Computed values

w-AlN; r²SCAN; unit-cell volume (Z = 2): 41.60 Å³
AcSiSe3 in P21/c; r2SCAN+D4; unit cell volume (Z = 4): 549.6 Å³; volume per atom: 27.48 Å³
In3GaAl2AsSb5 in P1; r²SCAN; cell volume: 370.7 Å³; number of formula units Z: 1; volume per atom: 30.89 Å³
Ag3AlGa2S6 in P31m; optB86b-vdW; unit cell volume (12 atoms): 223.9 Å³; volume per atom: 18.66 Å³
La6Mn23C in Fm-3m; GGA-PBE; cell volume: 1842 Å³; number of atoms in the cell: 120
alpha-GeSe in Pnma; HSE06+D3 (remark: D3 may have made this false); unit cell volume: 185.8 Å³; number of formula units Z: 4
monoclinic YC2 in C2/m, no. 12; PET-OMat-S (machine-learned potential); volume of the unit cell: 159.1 Å³; number of formula units Z: 4; volume per atom: 13.26 Å³
tetragonal CuAu4 in I4/mmm, no. 139; optB88-vdW; cell volume V: 167.5 Å³; number of formula units Z: 2